Computed values

Formula  Symmetry  Case  Method  Result
Mg3Ag4Ga  I4/mmm, tetragonal  -  r2SCAN  elastic stiffness C11 137 GPa; elastic stiffness C12 25.6 GPa; elastic stiffness C13 69.1 GPa; elastic stiffness C33 91.3 GPa; elastic stiffness C44 53.9 GPa; elastic stiffness C66 13.3 GPa
YSc2Sn  Cmcm, orthorhombic  -  r2SCAN  ρ × λ (worst axis) 111 ×10⁻¹⁶ Ω m²
Pd7Au3Zn2  Fmmm, orthorhombic  -  r2SCAN  partial DOS of Pd 4d states at E_F per eV and Pd atom 0.66; partial DOS of Au 5d states at E_F per eV and Au atom 0.17; partial DOS of Zn 3d states at E_F per eV and Zn atom 0.006
CoIn2TiO6  R3, rhombohedral  (0001) in-plane biaxial strain of +1.5%  PBEsol  lattice parameter a 5.365 angstrom; lattice parameter c 13.79 angstrom; mass density 6.266 g/cm^3; mean NN distance 1.997 angstrom; shortest bond length from Ti to its first coordination sphere 1.910 angstrom; first-shell Ti bond distance (max.) 2.092 angstrom